DFT results

[r²SCAN+U] triclinic Mn1 O11 P4 [P-1]: electron mass (at 15° from [1−10]) = 0.54 m_e, electron mass (at 14° from [110]) = 0.55 m_e, electron mass (at 13° from the normal to the ab plane) = 0.56 m_e
[r2SCAN meta-GGA] RbPt2S3 [R-3m]: computed band gap = 1.4 eV
[r²SCAN+rVV10] KYNb6Br18 [R3]: volume = 28 Å³ per atom
[r²SCAN+rVV10 shifted to the HSE06 gap] tetragonal Br5 In1 Rb2 [I4mm]: onset of direct absorption at 1 per μm = 3.65 eV, computed onset above band gap = 0.15 eV, onset of direct absorption at 10 per μm = 4.34 eV, direct absorption at 589 nm = 0.00 per μm, efficiency of an ideal solar cell 0.5 μm thick by direct absorption = 0.6 %
[r2SCAN meta-GGA] hexagonal Al1 Cd1 La3 S7 [P63], 600 K: lattice thermal conductivity (a) = 0.86 W/(m K), lattice thermal conductivity (b) = 0.86 W/(m K), lattice thermal conductivity (c) = 1.1 W/(m K)
[r2SCAN meta-GGA] monoclinic C2 Gd1 K1 O6 [C2/c]: net magnetic moment = 0.0 μB per atom
[r²SCAN+rVV10] orthorhombic F3 Ga1 H3 N1(100) surface [Aem2], outermost layer half a layer of F, subsurface H: surface energy = 0.7 J/m²
[r2SCAN meta-GGA] U4Ru7B6 [Im-3m]: net magnetic moment = 0.2 μB per atom
[DFT (PBEsol)] monoclinic Al5 As6 In2 Sb1 [Cm], neutral antisite As on the In sublattice (next to 1 As and 3 Sb), 42 atoms per supercell, pure elements as reference: formation energy = 0.5 eV
[r²SCAN+rVV10] β-ZrI2: mean Bader basin volume (Zr) = 17.4 Å³, mean Bader basin volume (I) = 39.6 Å³
[HSE06 + spin-orbit coupling] junction between AlAsSb (12.5% Sb) and In0.25Al0.125Ga0.625As, strained to AlAs0.875Sb0.125 (001): electron barrier from the first layer into the second = -0.332 eV, hole barrier from the first layer into the second = -0.310 eV, computed first layer's gap = 1.745 eV, computed second layer's gap = 1.103 eV
[DFT (PBEsol)] orthorhombic Nb5 Zn1 [Cmmm] (remark: without LO-TO splitting): highest zone-center phonon frequency = 236 cm⁻¹